{"formula": "monoclinic mercury zinc sulfide Hg3Zn5S8", "sg": "No. 6", "case": "indium atom occupying a zinc lattice site (site 4 of 5), substituted fraction x = 1/10", "xc": "DFT-r2SCAN", "cell length a [Å]": 6.939, "b-axis lattice constant [Å]": 3.949, "lattice parameter c [Å]": 13.10, "average distance from the impurity site to the 4 nearest atoms [Å]": 2.515, "ΔV/V (per-atom volumes) [%]": 2.916}
{"formula": "tetragonal CrMnIr2 intermetallic", "sg": "No. 123", "xc": "DFT-r2SCAN", "d ln M/d ln V": 1.24, "K [GPa]": 226}
{"formula": "orthorhombic Mg8Rh2Ag intermetallic", "sg": "No. 65", "xc": "DFT-r2SCAN", "average partial charge on magnesium by Bader partitioning [e]": 1.42, "average partial charge on rhodium by Bader partitioning [e]": -3.94, "average partial charge on silver by Bader partitioning [e]": -3.52}
{"formula": "monoclinic Ta6TeSe2", "sg": "No. 12", "xc": "r²SCAN+rVV10", "orbital-resolved DOS at EF for Ta 5d (eV⁻¹ per Ta atom)": 0.86, "orbital-resolved DOS at EF for Te 5s (eV⁻¹ per Te atom)": 0.019, "orbital-resolved DOS at EF for Te 5p (eV⁻¹ per Te atom)": 0.24, "orbital-resolved DOS at EF for Se 4p (eV⁻¹ per Se atom)": 0.12}
{"formula": "monoclinic FePSe4", "sg": "No. 12", "xc": "r²SCAN+rVV10", "mean density of states in a window of roughly ±0.2 eV centred on EF [states/eV per atom]": 0.081, "spin polarisation of the electronic states near the Fermi level [%]": -18.00, "maximum spin magnetic moment on a single atom [Bohr magnetons]": 1.257}
{"formula": "rhombohedral Ti3Sn2V(PO4)6", "sg": "No. 146", "xc": "DFT-HSE06", "computed bandgap [eV]": 1.6}
{"formula": "rhombohedral In3GaAsBi3", "sg": "No. 160", "xc": "r²SCAN+rVV10", "formation energy from the elements [eV/atom]": -0.1}
{"formula": "β1-Cu3Al", "sg": "No. 225", "case": "uniaxial strain ∥ [111]: +1.5%, transverse dimensions constant", "xc": "DFT-HSE06", "computed bandgap [eV]": 0.0}
{"formula": "orthorhombic LiScGeO4", "sg": "No. 62", "xc": "DD-r²SCANH with spin-orbit coupling", "computed bandgap [eV]": 7.4}
{"formula": "K2CdPb", "sg": "Cmcm", "case": "electrons", "xc": "r²SCAN + spin-orbit coupling", "remark": "The undoped crystal's own electrons and holes change the coefficient by 10 μV/K or more up to 10¹⁸ per cm³ at 300 K, up to 10¹⁹ at 600 K and up to 10²⁰ at 900 K, and the second set's often at heavier doping and lower temperature too. Those values hang on the gap, and on giving electrons and holes the same relaxation time. r2SCAN usually makes a gap too narrow. HSE06 gives these bands a gap of 0.36 eV", "thermopower at 900 K for a doping level of 1e+18 cm⁻³ [uV/K]": -97, "thermopower at 900 K for a doping level of 1e+19 cm⁻³ [uV/K]": -109, "thermopower at 900 K for a doping level of 1e+20 cm⁻³ [uV/K]": -174, "thermopower at 900 K for a doping level of 1e+21 cm⁻³ [uV/K]": -90}
{"formula": "trigonal barium calcium oxide Ba2CaO3", "sg": "No. 164", "xc": "rev-vdW-DF2", "V/N [Å^3/atom]": 19}
{"formula": "hexagonal IrSn intermetallic", "sg": "No. 191", "xc": "DFT-r2SCAN", "L* (CIELAB colour)": 80, "color coordinate a*": -1, "b*": 10, "colour coordinate C* (CIELAB)": 10}